Computed values

compound  space group  theory  remark  result
ordered Hf₀.₅Ti₀.₅S₃  #6  r2SCAN + SOC  The undoped crystal's own electrons and holes change the coefficient by 10 μV/K or more up to 10¹⁹ per cm³ at 900 K, and the second set's often at heavier doping and lower temperature too. Those values hang on the gap, and on giving electrons and holes the same relaxation time. r2SCAN usually makes a gap too narrow. HSE06 gives these bands a gap of 1.46 eV  undoped Seebeck coefficient (600 K) 44 μV/K; undoped Seebeck coefficient (900 K) 47 μV/K
amorphous molybdenum-nickel alloy (70 at.% Mo and 30 at.% Ni)  -  r²SCAN  a learned potential made the glass  density 9.833 g/cm³; mean coordination 12.607; mean bond length 2.753 Å; formation energy 0.214 eV/atom